| Formula | Space group | Theory | Result |
|---|---|---|---|
| RbAlBr6 | P1 | r2SCAN+rVV10 shifted to the HSE06 gap | index of refraction at 589 nm for light polarized 30° from the c-axis 1.70; refractive index at 589 nm in a direction 29° from the b axis 1.74; refractive index n at 43° from [100] (λ = 589 nm) 2.54 |
| PoCl6F2 | P-1 | r2SCAN shifted to the HSE06 gap + SOC | refractive index n at 4° from [100] (λ = 589 nm) 1.80; index of refraction at 589 nm for light polarized 37° from the c-axis 2.49; refractive index at 589 nm in a direction 50° from the b axis 2.69 |
| Cs3Sc2As3 | P2_1/m | r2SCAN+rVV10 shifted to the HSE06 gap | refractive index n at 41° from [100] (λ = 589 nm) 2.91; index of refraction at 589 nm for light polarized 20° from the c-axis 3.00; refractive index n_b at 589 nm 3.34 |
| RbCaNbS4 | P21/m | r2SCAN+rVV10 shifted to the HSE06 gap | n(589 nm) nearly ⊥ ab 2.32; refractive index n_b at 589 nm 2.38; refractive index n at 6° from [100] (λ = 589 nm) 2.44 |